Crystal; Space group; Method; Result
Bi₂CaBr₂; R3̄m; HSE06 with spin-orbit coupling; "Eg (HSE06+SOC) 0.56 eV; topologically nontrivial band gap calculated with HSE06 0.56 eV"
altaite (PbTe); -; HSE06 with spin-orbit coupling; "Eg (HSE06+SOC) 0.19 eV; E_inv (HSE06, negative for inverted bands) 0.19 eV"
PbBi2PdSe4; R-3m; HSE06 with spin-orbit coupling; "Eg (HSE06+SOC) 0.00 eV; E_inv (HSE06, negative for inverted bands) -0.50 eV; topologically nontrivial band gap calculated with HSE06 0.00 eV"